First-principles data

crystal	space group	system	functional	remark	result	experiment
BiCuRuO5	C2/c	-	DFT-r2SCAN	-	energy above the convex hull 103 meV/atom; cohesive energy per atom 4.32 eV/atom; DOS at E$_{F}$ 0.06 per eV per atom; γ$_{bare}$ 1.20 mJ/(mol K²); density 7.20 g/cm³; formation energy with SOC -0.931 eV/atom	-
SrAu5	R32	-	DFT-r2SCAN	-	energy above the convex hull 175 meV/atom; cohesive energy per atom 3.46 eV/atom; DOS at E$_{F}$ 0.26 per eV per atom; γ$_{bare}$ 3.60 mJ/(mol K²); density 13.41 g/cm³; formation energy with SOC -0.293 eV/atom	-
AuSn$_{2}$P	R-3m	-	DFT-r2SCAN	-	energy above the convex hull 35 meV/atom; cohesive energy per atom 3.39 eV/atom; DOS at E$_{F}$ 0.30 per eV per atom; γ$_{bare}$ 2.80 mJ/(mol K²); density 8.72 g/cm³; formation energy with SOC -0.056 eV/atom	-
winstanleyite (TiTe$_{3}$O$_{8}$)	-	-	DFT-r2SCAN	-	C$_{V}$,m at 50 K 44 J/(mol K); C$_{V}$,m at 100 K 103 J/(mol K); C$_{V}$,m at 200 K 187 J/(mol K); C$_{V}$,m at 298 K 230 J/(mol K); C$_{V}$,m at 600 K 277 J/(mol K); C$_{V}$,m at 1000 K 290 J/(mol K)	-
YbZnN	P4/nmm	-	DFT-r2SCAN	-	energy above the convex hull 0.0 meV/atom; cohesive energy per atom 3.83 eV/atom; DOS at E$_{F}$ 1.14 per eV per atom; γ$_{bare}$ 8.04 mJ/(mol K²); density 9.77 g/cm³; formation energy with SOC -1.098 eV/atom	-
CaCu2Si	P63/mmc	-	DFT-r2SCAN	-	energy above the convex hull 0.0 meV/atom; cohesive energy per atom 3.98 eV/atom; DOS at E$_{F}$ 0.30 per eV per atom; γ$_{bare}$ 2.88 mJ/(mol K²); density 4.57 g/cm³	-
zinc-blende BP	F-43m	-	DFT-r2SCAN	-	C$_{V}$,m at 50 K 0.6 J/(mol K); C$_{V}$,m at 100 K 5.6 J/(mol K); C$_{V}$,m at 200 K 18.6 J/(mol K); C$_{V}$,m at 298 K 28.8 J/(mol K); C$_{V}$,m at 600 K 42.6 J/(mol K); C$_{V}$,m at 1000 K 47.0 J/(mol K)	heat capacity 29.6 J/(mol K) (cubic)
LaScP	I4/mmm	-	DFT-PBEsol	-	lowest optical phonon frequency at Γ (imaginary shown as negative) 86.36 cm⁻¹; mean linear expansion coefficient α at 300 K 9.178 ppm/°C; thermodynamic Grüneisen parameter γ$_{th}$ at 300 K 1.146; C$_{p}$ at 300 K 73.89 J/(mol K); third-law entropy at 298.15 K 104.88 J/(mol K)	-
BiSn4PTe4	I4	temperature: 300	PET-OMat, anharmonic (SCPH), at 300 K, on a structure that the potential relaxed and DFT didn't	-	SCPH atomic volume at 300 K using a machine learning interatomic potential 32.19 Å3/atom; vibrational entropy at 300 K from SCPH with a machine-learning potential 503 J/(mol K)	-
Nd$_{2}$AuP$_{2}$O	C2/m	-	DFT-r2SCAN	4f levels left out	energy above the convex hull 0.0 meV/atom; DOS at E$_{F}$ 0.07 per eV per atom; γ$_{bare}$ 0.90 mJ/(mol K²); density 7.72 g/cm³; formation energy with SOC -1.857 eV/atom	-
MgMnSbO$_{6}$	P-31c	-	r2SCAN+U	-	energy above the convex hull 150 meV/atom; DOS at E$_{F}$ 0.48 per eV per atom; γ$_{bare}$ 10.08 mJ/(mol K²); density 5.10 g/cm³; formation energy with SOC -1.844 eV/atom	-
RuWO$_{5}$	Amm2	+0.75% biaxial strain in the (100) plane	PBEsol+DMFT	-	Sommerfeld coefficient γ 5.845 mJ/(mol K²)	-